First-principles data

Compound; Space group; Case; Method; Remark; Result; experiment
HgNa2K3F9; P-3m1, no. 164; -; r²SCAN; -; "field gradient Vzz (Na) 0.197 ×10²¹ V/m²; field gradient's asymmetry (Na) 0.00; quadrupole coupling size (Na) 0.495 MHz; highest NQR line (Na) 0.248 MHz"; -
BiCu3Se4; Pmn21; -; r²SCAN; -; "highest phonon frequency 210 cm-1; mean phonon frequency 128 cm-1; Debye temperature of the mean phonon frequency 245 K; widest phonon gap 0 cm-1; zero point energy 23.8 meV/atom; isochoric specific heat at 298 K 0.268 J/(g K)"; -
Sn2Zn2Ag7; Cm, no. 8; -; r²SCAN; -; states at Fermi level with spin-orbit coupling 0.23 per eV per atom; -
ordered Ba0.5Ca0.5LaTe2; P2/m, no. 10; -; r2SCAN+rVV10; -; "wavelength (dip in reflectance) 630 nm; reflectance (dip in reflectance) 11 %"; -
TiTaMnFe; F-43m; -; r²SCAN; -; volume 13.4 Å³/atom; -
Pd3NiCaO8; R-3m, no. 166; -; r2SCAN+U shifted to the HSE06 gap; -; "onset of direct absorption at 1 per μm 3.22 eV; calculated onset above band gap 0.30 eV; onset of direct absorption at 10 per μm 3.55 eV; direct absorption at 589 nm 0.00 per μm; efficiency of an ideal solar cell 0.5 μm thick by direct absorption 2.5 %"; -
ErCo3Si2; Imma; -; r²SCAN; -; bulk modulus 188 GPa; -
orthorhombic perovskite CrCaO3; -; u: 2.7, j: 0.47, bands: r2scan, kelvin: 600; r2SCAN+DMFT on the frontier bands at 600 K with U = 2.7 eV and J = 0.47 eV, paramagnetic; -; "paramagnet's gap by DMFT on the frontier bands 0.0 eV; paramagnet's lasting local moment along one axis by DMFT on the frontier bands 1.8 μB"; -
Au2GeO3; Cc, no. 9; -; MACE-MPA-0+D3(BJ) (machine-learned potential); -; lowest optical phonon at the zone centre (negative if imaginary) 29.80 cm⁻¹; -
Ga4Cr; Im-3m, no. 229; -; r²SCAN; -; "highest mode slope 6.2 cm-1/GPa; highest mode Gruneisen parameter 1.84; least Gruneisen parameter of modes from 50 cm-1 -1.0; bulk modulus 100 GPa"; -
TaZr5C6; C2/m, no. 12; -; r²SCAN; -; "states at Fermi level with spin-orbit coupling 0.17 per eV per atom; cohesive energy with spin-orbit coupling 7.74 eV/atom"; -
ZnAg2CeF8; P-1, no. 2; -; r²SCAN; -; formation energy -2.65 eV/atom; -
Ta4Pb5O15; P-3m1, no. 164; -; r2SCANh; -; formation energy -2.38 eV/atom; -
hexagonal BN(0001)/BaGeO3(001) heterojunction; -; -; r2SCAN+rVV10 with HSE06 band edges; -; "valence offset (film less substrate) 0.16 eV; conduction offset (film less substrate) 0.17 eV"; -
CaGaSn; P63/mmc; -; r²SCAN; -; states at Fermi level with spin-orbit coupling 0.10 per eV per atom; -
ZrPu2Rb2Te6; C2/m, no. 12; -; HSE; -; calculated least direct gap 1.47 eV; -
ordered AgScS1.5Se0.5; C2, no. 5; -; PET-MAD-S 1.6 (machine-learned potential); -; lowest optical phonon at the zone centre (negative if imaginary) 16.09 cm⁻¹; -
C54 Al2Ru; -; +1% equibiaxial strain in (001); PET-OMAD-S (machine-learned potential); -; "energy relative to the unstrained cell 2.717 meV/atom; mean in-plane stress, positive in tension 3.128 GPa"; -
ZnPd2Pt2; Immm, no. 71; -; HSE; -; volume 14.8 Å³/atom; -
Ga2Se2S; Cc, no. 9; -; r²SCAN; -; "strongest infrared line 314 cm-1; strongest infrared line's intensity 277 km/mol; total infrared intensity 1300 km/mol; highest polar longitudinal frequency 349 cm-1"; -
USc2K2Se6; C2/m, no. 12; -; r2SCAN+rVV10; -; "quadrupole coupling size (Sc) 0.658 MHz; highest NQR line (Sc) 0.133 MHz"; -
Pt3Fe; I4/mmm, no. 139; -1.5% equibiaxial strain in (001); GGA-PBEsol; doubtful; "magnetocrystalline anisotropy (positive for an easy axis) -0.080 meV/atom; magnetocrystalline anisotropy per volume (positive for an easy axis) -0.903 MJ/m³"; Pt3Fe (chemically disordered, Fm-3m): magnetic anisotropy constant = 0.006 MJ/m³ (film, uniaxial Ku, disordered by ion irradiation)
Sn3Ce; Pm-3m, no. 221; -; revPBE+D3; -; spin moment of Ce 0.55 μB; -
AgZn3InS5; P1; holes; HSE06 + spin-orbit coupling; -; highest power factor over relaxation time (with a coefficient of at least 100 microvolt per K, 300 K) 7.1 ×10¹⁰ W/(m K² s); -